Computed values

| crystal | symmetry | method | result |
|---|---|---|---|
| PtSi2 | Cmce, no. 64 | r2SCAN meta-GGA | cell volume (Z = 8) 371.0 Å³; volume per atom 15.46 Å³ |
| Ru4Pd4SbAs3 | P-43m, no. 215 | PET-OMAD-S (machine-learned potential) | cell volume (12 atoms) 195.0 Å³ |
| TaW2BP2 | Amm2, no. 38 | DFT (PBE) | cell volume (24 atoms) 325.9 Å³ |
| orthorhombic ZnSnN2 | Pna2_1, no. 33 | PET-MAD-S 1.6 (machine-learned potential) | cell volume 215.5 Å³; number of formula units Z 4; volume per atom 13.47 Å³ |
| ThCr2Si2-type LaCo2Si2 | I4/mmm | r2SCAN meta-GGA | cell volume 162.3 Å³; number of atoms in the cell 10 |
| USi2 | I4_1/amd, no. 141 | r2SCAN+rVV10 | cell volume 222.4 Å³; number of formula units Z 4 |
| AsTeO4Br | P2_1, no. 4 | r2SCAN+rVV10 | cell volume (28 atoms) 467.9 Å³ |
| Ga3Al2P4Sb | Imm2, no. 44 | GFN1-xTB (tight binding) | cell volume 458.1 Å³; number of formula units Z 2 |
| C2F4 | P2_1/c, no. 14 | optB86b-vdW | cell volume (12 atoms) 151.8 Å³ |
| AgAl3 | P2/c, no. 13 | OFR2 | cell volume (8 atoms) 129.4 Å³ |
| MgCdZnTe3 | P6_3mc, no. 186 | MACE-MPA-0+D3(BJ) (machine-learned potential) | cell volume (12 atoms) 388.6 Å³; volume per atom 32.38 Å³ |
| Zr2RuC | P63/mmc | DFT (PBEsol) | cell volume (8 atoms) 121.5 Å³ |